{"compound": "IrMgKH6", "space_group": "P312, no. 149", "method": "r²SCAN", "second-order elastic constant C11 [GPa]": 84.1, "second-order elastic constant C12 [GPa]": 34.0, "second-order elastic constant C13 [GPa]": 13.6, "second-order elastic constant C33 [GPa]": 43.5, "second-order elastic constant C44 [GPa]": 10.0, "second-order elastic constant C15 [GPa]": -4.6}
{"compound": "MnLi2Br4", "space_group": "Cmmm, no. 65", "method": "HSE06", "net magnetization [μ_B/atom]": 0.7}
{"compound": "C35H38O5", "space_group": "P1, no. 1", "method": "r2SCAN+rVV10", "hull distance [meV/atom]": 156, "cohesive energy (E_coh) [eV atom⁻¹]": 4.94, "density [g/cm^3]": 1.36}
{"compound": "Ga4CdON4", "space_group": "P3m1, no. 156", "system": "spin-unpolarized", "method": "r²SCAN", "mean atomic volume [Å³/atom]": 12}
{"compound": "Rb4Au2ICl", "space_group": "P2/m", "method": "r2SCAN+rVV10", "calculated minimum direct band gap [eV]": 3.05, "calculated band gap with SOC [eV]": 2.96}
{"compound": "PbAgNa2F8", "space_group": "Cmmm, no. 65", "method": "r²SCAN", "mean Bader charge on sodium atoms [e]": 0.91, "mean Bader charge on silver atoms [e]": 1.28, "mean Bader charge on lead atoms [e]": 2.50, "mean Bader charge on fluorine atoms [e]": -0.70}
{"compound": "rock salt MgS", "method": "r2SCANh", "calculated Eg [eV]": 4.1}
{"compound": "TlSbBr4", "space_group": "C2/c", "method": "r2SCAN+rVV10", "number of electrons in occupied 6s states per Tl atom": 2.0, "barycentre of the filled part of the Tl 6s band referenced to the valence band edge Ev [eV]": -3.33, "number of electrons in occupied 6p states per Tl atom": 0.8, "number of electrons in occupied 5s states per Sb atom": 1.9, "barycentre of the filled part of the Sb 5s band referenced to the valence band edge Ev [eV]": -7.76, "number of electrons in occupied 5p states per Sb atom": 2.2}
{"compound": "YCuGeSe3", "space_group": "Cmcm", "method": "HSE06", "calculated minimum direct band gap [eV]": 0.98, "calculated band gap with SOC [eV]": 0.92}
{"compound": "PdSe6I2", "space_group": "P-1, no. 2", "system": "atomically thin sheet, 4 monolayers", "method": "PET-OMat-S+D3(BJ) (machine-learned potential)", "cleaving energy [J/m2]": 0.5}
{"compound": "cubic InAs(100)/cubic CuI(100), fit 2", "method": "r2SCAN+rVV10 with dielectric-dependent hybrid r2SCAN band edges", "remark": "not checked against measurements", "valence-band edge of InAs above that of CuI [eV]": -0.06, "conduction-band edge of InAs above that of CuI [eV]": -2.71}
{"compound": "orthorhombic SrH2", "method": "AMSET without the carriers' screening of phonons (r2SCAN's bands fitted to HSE06's, with spin-orbit coupling)", "relative contribution of polar optical phonons to hole scattering in the pure crystal at 900 K [%]": 89, "p-type power factor anisotropy at 900 K (AMSET, best-axis peak over worst-axis value at the same doping)": 1.9, "maximum p-type power factor along the best axis at 900 K from AMSET [μW/(cm K²)]": 5.6, "AMSET-predicted p-type electrical conductivity at a carrier density of 10¹⁹ cm⁻³ and T = 900 K [S/cm]": 2, "μp from AMSET at 900 K and 10¹⁹ holes/cm³ [cm² V⁻¹ s⁻¹]": 2}